At the r²SCAN level, CrSb2 in C2/c shows a unit cell volume (12 atoms) of 305.9 Å³.
At the PET-MAD-S 1.6 (machine-learned potential) level, Cu3SbS4 in I-43m shows a unit cell volume of 281.4 Å³ and a number of formula units Z of 2.
According to r2SCAN+rVV10, NH4BAsO4F in Cc has a unit cell volume of 443.5 Å³ and a number of atoms in the cell of 48.
At the r²SCAN level, ZrTaNi in Fmmm shows a unit cell volume (24 atoms) of 399.6 Å³.
At the DFT-LDA level, half-Heusler NaZnSb in F-43m shows a unit cell volume of 262.8 Å³ and a number of atoms in the cell of 12.
According to vdW-DF3-opt2, Cd2HgS3 in Imm2 has a unit cell volume of 308.8 Å³ and a number of formula units Z of 2.
According to r²SCAN, Sc3RhCu2 in P-3m1 has a unit cell volume of 202.1 Å³, a number of formula units Z of 2 and a volume per atom of 16.84 Å³.
According to DFT-LDA, triclinic TlSbS2 has a unit cell volume of 391.5 Å³ and a number of atoms in the cell of 16.